CuMgAuO4 [Imma]
functional: DFT-r2SCAN
calculated least direct gap: 0.57 eV
calculated band gap with spin-orbit coupling: 0.14 eV

NiMn2I6 [C2/m]
functional: r2SCAN+U+rVV10
calculated least direct gap: 1.58 eV
calculated band gap with spin-orbit coupling: 1.43 eV

trigonal Ho2 Lu1 N3 [P-3m1]
functional: DFT-HSE06
remark: 4f levels left out
calculated least direct gap: 1.43 eV

monoclinic Ag1 O12 Pu4 [C2/m]
functional: DFT-HSE06
calculated least direct gap: 1.17 eV

tetragonal triiron tetraselenide (Fe₃Se₄) [I4₁]
functional: DFT-HSE06
calculated least direct gap: 1.28 eV

trigonal lead(IV) sulfide (PbS₂) [P-3m1]
functional: DFT-HSE06
calculated least direct gap: 0.98 eV

AgZn3InS5 [C2221]
functional: DFT-HSE06
calculated least direct gap: 2.27 eV
calculated band gap with spin-orbit coupling: 2.27 eV

tetragonal F8 In1 K2 Pu1 [I-4m2]
functional: DFT-r2SCAN
calculated least direct gap: 1.03 eV
calculated band gap with spin-orbit coupling: 0.71 eV

monoclinic alumina (Al₂O₃) [C2/m]
functional: DFT-HSE06
calculated least direct gap: 6.50 eV
lab value: Al2O3 (α, R-3c): band gap 8.8 eV (300 K)

monoclinic barium hexahydroxocuprate(II) (Ba₂Cu(OH)₆) [P2₁/c]
functional: DFT-r2SCAN
calculated least direct gap: 1.99 eV

cubic radium bromide (RaBr₂) [Fm-3m]
functional: DFT-HSE06
calculated least direct gap: 5.54 eV

rhombohedral Ir1 O12 Y6 [R-3]
functional: GW (G₀W₀@r2SCAN)
calculated least direct gap: 2.15 eV
quasiparticle weight at valence top: 0.72
quasiparticle weight at conduction bottom: 0.71

monoclinic Nd1 Rb3 S6 Tb2 [C2/m]
functional: DFT-HSE06
remark: 4f levels left out
calculated least direct gap: 3.51 eV

orthorhombic C₈H₅FeNO₂ [P2₁2₁2₁]
functional: DFT-HSE06
calculated least direct gap: 5.10 eV
calculated band gap with spin-orbit coupling: 5.07 eV

orthorhombic calcium sulfosilicate (Ca₅Si₂O₈(SO₄)) [Pnma]
functional: DFT-HSE06
calculated least direct gap: 6.22 eV
calculated band gap with spin-orbit coupling: 6.20 eV

triclinic Cs2 Ge1 Li2 S4 [P-1]
functional: r2SCAN+rVV10
calculated least direct gap: 2.98 eV

cubic Fe2 Ge1 Hf1 [Fm-3m]
functional: DFT-HSE06
calculated least direct gap: 1.65 eV
calculated band gap with spin-orbit coupling: 0.69 eV

monoclinic Hf1 Pu2 Rb2 Se6 [C2/m]
functional: r2SCAN+rVV10
calculated least direct gap: 0.58 eV
calculated band gap with spin-orbit coupling: 0.55 eV

trigonal Ag3 Na1 Se6 Ti2 [P31m]
functional: DFT-HSE06
calculated least direct gap: 1.28 eV

monoclinic C3 Ca3 S1 [Cm]
functional: DFT-r2SCAN
calculated least direct gap: 1.15 eV

monoclinic C₃H₄CdIN₃S [P2₁/c]
functional: DFT-HSE06
calculated least direct gap: 4.67 eV
calculated band gap with spin-orbit coupling: 4.61 eV
calculated least direct gap with spin-orbit coupling: 4.61 eV

monoclinic Al1 Cr2 Cs1 O8 [C2/m]
functional: DFT-r2SCAN
calculated least direct gap: 2.67 eV

trigonal Li1 Rh1 Se2 [P-3m1]
functional: DFT-HSE06
calculated least direct gap: 1.55 eV
calculated band gap with spin-orbit coupling: 1.27 eV

GaCrSe3 [Pnma]
functional: DFT-HSE06
calculated least direct gap: 1.97 eV